At the r2SCAN shifted to the HSE06 gap level, CuBr (#225) shows an α_dir(589 nm) of 0.00 per μm and an ideal PCE at 0.5 μm absorber thickness (direct transitions only) of 0.1 %.

At the r2SCAN shifted to the HSE06 gap level, Zr3Ni3Sb4 (#220) shows an α_dir(589 nm) of 65 per μm and an ideal PCE at 0.5 μm absorber thickness (direct transitions only) of 16.4 %.

According to r2SCAN shifted to the HSE06 gap, Ra2LuRuO6 (#225) has an α_dir(589 nm) of 0.00 per μm and an ideal PCE at 0.5 μm absorber thickness (direct transitions only) of 7.3 %.

According to r2SCAN+U shifted to the HSE06 gap, quadruple perovskite TmCu3Fe4O12 (Im-3) has an α_dir(589 nm) of 4.4 per μm and an ideal PCE at 0.5 μm absorber thickness (direct transitions only) of 22.0 %.